DFT results

crystal	space group	functional	remark	onset of direct absorption at 1 per μm [eV]	calculated onset above band gap [eV]	onset of direct absorption at 10 per μm [eV]	direct absorption at 589 nm [per μm]	efficiency of an ideal solar cell 0.5 μm thick by direct absorption [%]
ordered Cs0.5Rb0.125K0.375F	R-3m, no. 166	r2SCAN shifted to the HSE06 gap	-	7.79	0.26	8.50	0.00	0.0
CrInSr3O6	R-3c, no. 167	r2SCAN+U shifted to the HSE06 gap	-	4.63	0.83	5.11	0.00	0.0
Ca6N3HCl2	P-3m1, no. 164	r2SCAN shifted to the HSE06 gap	-	3.44	0.16	3.71	0.00	1.8
CsMgGaBr4	P21/m	r2SCAN+rVV10 shifted to the HSE06 gap	-	3.92	0.01	4.18	0.00	0.1
GdCsP4O12	P2_1/c, no. 14	r2SCAN shifted to the HSE06 gap	-	7.58	0.01	9.42	0.00	0.0
BaCsAsS4	Pnma, no. 62	r2SCAN+rVV10 shifted to the HSE06 gap	-	3.17	0.42	4.00	0.00	3.2
MnPb2BaBr8	P2/m, no. 10	r2SCAN+U+rVV10 shifted to the HSE06 gap	-	4.03	0.28	4.40	0.00	0.0
Cs2H2As2O7	C2/c, no. 15	r2SCAN shifted to the HSE06 gap	-	6.25	0.47	6.87	0.00	0.0
LaTe2O5Br	I4/mmm	r2SCAN+rVV10 shifted to the HSE06 gap	-	3.55	0.08	3.96	0.00	0.9
Ca2Rb3Br7	I4/mmm, no. 139	r2SCAN+rVV10 shifted to the HSE06 gap	-	5.59	0.26	6.34	0.00	0.0
KDy(C2O4)(SO4)·H2O	P2_1/c, no. 14	r2SCAN+rVV10 shifted to the HSE06 gap	4f levels left out	5.21	0.16	6.46	0.00	0.0
SrInBr2Cl	P21/m	r2SCAN+rVV10 shifted to the HSE06 gap	-	3.68	0.14	4.04	0.00	0.6
C14H11N3O4	P2_1, no. 4	r2SCAN+rVV10 shifted to the HSE06 gap	-	3.36	0.33	4.06	0.00	2.0
C8H11N3O3S	P-1, no. 2	r2SCAN+rVV10 shifted to the HSE06 gap	-	4.76	0.04	4.88	0.00	0.0
PbTlLiF4	P2_1/m, no. 11	r2SCAN shifted to the HSE06 gap	-	5.47	0.14	5.59	0.00	0.0
BiMg2O6P	Pnma, no. 62	r2SCAN shifted to the HSE06 gap	-	5.09	0.01	6.24	0.00	0.0
TaKH2Cl8	P-1, no. 2	r2SCAN+rVV10 shifted to the HSE06 gap	-	4.15	0.09	4.26	0.00	0.0
Zn4(C2O4)(PO4)2·2H2O	P21/c	r2SCAN+rVV10 shifted to the HSE06 gap	-	5.50	0.20	6.81	0.00	0.0
InMnO3	P-1, no. 2	r2SCAN+U shifted to the HSE06 gap	-	3.26	0.16	4.36	0.00	2.2
PuSr2O5	C2/c, no. 15	r2SCAN shifted to the HSE06 gap	-	3.07	0.29	4.18	0.00	3.7
GdInO3	Pnma	r2SCAN shifted to the HSE06 gap	-	4.67	0.44	5.30	0.00	0.0
KCaBO3	P63/mmc	r2SCAN shifted to the HSE06 gap	-	6.41	1.21	7.74	0.00	0.0
Cu2BaCs2Cl6	C2/m, no. 12	r2SCAN+rVV10 shifted to the HSE06 gap	-	4.43	0.26	4.87	0.00	0.0
ScSrH5	C2/c, no. 15	r2SCAN shifted to the HSE06 gap	-	3.95	1.38	4.39	0.00	0.5